First-principles data

anisotropic Eliashberg theory in r2SCAN predicts that Zr3Nb2Ir3 [P63/mcm] has a r2SCAN superconducting critical temperature from the anisotropic Eliashberg equations of 1.7 K.

anisotropic Eliashberg theory in r2SCAN gives LaRh₂Si₂ [I4/mmm] a r2SCAN superconducting critical temperature from the anisotropic Eliashberg equations of 1.1 K.

anisotropic Eliashberg theory in r2SCAN predicts that Zr4CN3 [R-3m] has a r2SCAN superconducting critical temperature from the anisotropic Eliashberg equations of 8.4 K.

anisotropic Eliashberg theory in r2SCAN gives Ti₆ON [P3̄1c] a r2SCAN superconducting critical temperature from the anisotropic Eliashberg equations of 2.8 K.

anisotropic Eliashberg theory in r2SCAN predicts that Nb₄Be₂C₅ [P3̄m1] has a r2SCAN superconducting critical temperature from the anisotropic Eliashberg equations of 5.4 K.